TaNb$_{2}$Ge in #82 | r2SCAN | energy above the convex hull: 46 meV atom⁻¹ | crystal binding energy relative to isolated atoms: 6.52 eV atom⁻¹ | D(E$_{F}$): 0.65 per eV per atom | unrenormalised electronic heat capacity coefficient: 6.12 mJ/(mol K²) | mass density: 10.46 g cm⁻³ | E$_{form}$ (SOC): -0.344 eV atom⁻¹
In$_{8}$GaSn$_{5}$ in #82 | r2SCAN | energy above the convex hull: 107 meV atom⁻¹ | crystal binding energy relative to isolated atoms: 2.63 eV atom⁻¹ | D(E$_{F}$): 0.55 per eV per atom | unrenormalised electronic heat capacity coefficient: 18.1 mJ/(mol K²) | mass density: 6.85 g cm⁻³ | E$_{form}$ (SOC): 0.106 eV atom⁻¹
LaMg3Ga2 in C2/m | r2SCAN | energy above the convex hull: 25 meV atom⁻¹ | crystal binding energy relative to isolated atoms: 2.87 eV atom⁻¹ | D(E$_{F}$): 0.33 per eV per atom | unrenormalised electronic heat capacity coefficient: 4.68 mJ/(mol K²) | mass density: 4.24 g cm⁻³
AuVTe$_{4}$ in #14 | r2SCAN+rVV10 | energy above the convex hull: 52 meV atom⁻¹ | crystal binding energy relative to isolated atoms: 3.38 eV atom⁻¹ | D(E$_{F}$): 0.34 per eV per atom | unrenormalised electronic heat capacity coefficient: 4.80 mJ/(mol K²) | mass density: 8.07 g cm⁻³ | E$_{form}$ (SOC): -0.247 eV atom⁻¹
MgZrIr in #62 | r2SCAN | energy above the convex hull: 0.0 meV atom⁻¹ | crystal binding energy relative to isolated atoms: 5.53 eV atom⁻¹ | D(E$_{F}$): 0.57 per eV per atom | unrenormalised electronic heat capacity coefficient: 3.99 mJ/(mol K²) | mass density: 9.39 g cm⁻³ | E$_{form}$ (SOC): -0.677 eV atom⁻¹
Mn$_{2}$WSi in #123 | r2SCAN | energy above the convex hull: 219 meV atom⁻¹ | crystal binding energy relative to isolated atoms: 4.81 eV atom⁻¹ | D(E$_{F}$): 0.24 per eV per atom | unrenormalised electronic heat capacity coefficient: 2.28 mJ/(mol K²) | mass density: 11.15 g cm⁻³ | E$_{form}$ (SOC): -0.036 eV atom⁻¹
BaPdZn in #194 | r2SCAN | energy above the convex hull: 0.0 meV atom⁻¹ | crystal binding energy relative to isolated atoms: 3.08 eV atom⁻¹ | D(E$_{F}$): 0.49 per eV per atom | unrenormalised electronic heat capacity coefficient: 3.48 mJ/(mol K²) | mass density: 6.43 g cm⁻³
TiPd$_{5}$In$_{2}$ in #139 | r2SCAN | energy above the convex hull: 56 meV atom⁻¹ | crystal binding energy relative to isolated atoms: 4.31 eV atom⁻¹ | D(E$_{F}$): 0.26 per eV per atom | unrenormalised electronic heat capacity coefficient: 4.88 mJ/(mol K²) | mass density: 10.46 g cm⁻³
Hf$_{5}$Ge$_{4}$ in #62 | r2SCAN | energy above the convex hull: 0.0 meV atom⁻¹ | crystal binding energy relative to isolated atoms: 6.02 eV atom⁻¹ | D(E$_{F}$): 0.36 per eV per atom | unrenormalised electronic heat capacity coefficient: 7.65 mJ/(mol K²) | mass density: 11.74 g cm⁻³ | E$_{form}$ (SOC): -0.765 eV atom⁻¹
Mg$_{5}$Rh$_{6}$Te in #65 | r2SCAN | energy above the convex hull: 0.0 meV atom⁻¹ | crystal binding energy relative to isolated atoms: 4.18 eV atom⁻¹ | D(E$_{F}$): 0.24 per eV per atom | unrenormalised electronic heat capacity coefficient: 6.8 mJ/(mol K²) | mass density: 7.99 g cm⁻³ | E$_{form}$ (SOC): -0.551 eV atom⁻¹
Mo$_{3}$MnGa$_{2}$C$_{2}$ in #156 | r2SCAN | energy above the convex hull: 53 meV atom⁻¹ | crystal binding energy relative to isolated atoms: 5.26 eV atom⁻¹ | D(E$_{F}$): 0.50 per eV per atom | unrenormalised electronic heat capacity coefficient: 9.52 mJ/(mol K²) | mass density: 8.20 g cm⁻³
Zr$_{2}$InN in #63 | r2SCAN | energy above the convex hull: 79 meV atom⁻¹ | crystal binding energy relative to isolated atoms: 5.79 eV atom⁻¹ | D(E$_{F}$): 0.56 per eV per atom | unrenormalised electronic heat capacity coefficient: 5.24 mJ/(mol K²) | mass density: 7.50 g cm⁻³; vs experiment: Zr2InN (hexagonal, P63/mmc): density 7.53 g/cm³ (X-ray density)
gray As in R-3m | r2SCAN+rVV10 | energy above the convex hull: 0.0 meV atom⁻¹ | crystal binding energy relative to isolated atoms: 3.06 eV atom⁻¹ | D(E$_{F}$): 0.09 per eV per atom | unrenormalised electronic heat capacity coefficient: 0.21 mJ/(mol K²) | mass density: 5.67 g cm⁻³; vs experiment: cohesive energy 302 kJ/mol (0 K), Sommerfeld coefficient 0.19 mJ/(mol K²) (low-temperature calorimetry), density 5.73 g/cm³ (grey, trigonal, 298 K)
Ho$_{2}$Co$_{12}$P$_{7}$ in #174 | r2SCAN | energy above the convex hull: 1 meV atom⁻¹ | D(E$_{F}$): 0.40 per eV per atom | unrenormalised electronic heat capacity coefficient: 19.7 mJ/(mol K²) | mass density: 8.46 g cm⁻³ | total moment (4f moments not included): 6.91 μB per formula unit
ScTi$_{4}$Pt$_{5}$ in #123 | r2SCAN | energy above the convex hull: 64 meV atom⁻¹ | crystal binding energy relative to isolated atoms: 6.12 eV atom⁻¹ | D(E$_{F}$): 0.62 per eV per atom | unrenormalised electronic heat capacity coefficient: 14.5 mJ/(mol K²) | mass density: 12.79 g cm⁻³ | E$_{form}$ (SOC): -0.997 eV atom⁻¹
Y3Mg3Zn2Al in P-62m | r2SCAN | energy above the convex hull: 39 meV atom⁻¹ | crystal binding energy relative to isolated atoms: 2.97 eV atom⁻¹ | D(E$_{F}$): 0.71 per eV per atom | unrenormalised electronic heat capacity coefficient: 14.94 mJ/(mol K²) | mass density: 3.98 g cm⁻³